Calculated properties

fluorite-type CoSi$_{2}$ by first-order quasi-harmonic phonons in HSE06 (with r2SCAN's k-mesh correction) -> mean linear thermal expansion at 300 K by HSE06 8.0 10⁻⁶/K, mean linear thermal expansion from 300 to 1000 K by HSE06 9.1 10⁻⁶/K, mean Grüneisen parameter at 300 K by HSE06 1.67, thermal pressure coefficient at 300 K by HSE06 4.73 MPa/K, Reuss bulk modulus at 300 K by HSE06 194.5 GPa, heat capacity at constant pressure at 300 K by HSE06 64.5 J/(mol K); vs lab value: linear thermal expansion coefficient = 10 10⁻⁶/K, heat capacity = 65.47 J/(mol K) (298.15 K); CoSi2 (Fm-3m): bulk modulus = 158 GPa (298 K, 660 Å film on Si(100), from fitted C11 and C12, Brillouin scattering)
HfTa$_{2}$P in Cmcm, #63 by r2SCAN -> energy above hull 3 meV/atom, cohesive energy 7.21 eV/atom, states at Fermi level 0.39 per eV per atom, unenhanced Sommerfeld coefficient 3.68 mJ/(mol K²), density 13.8 g/cm³, formation energy with spin-orbit coupling -0.803 eV/atom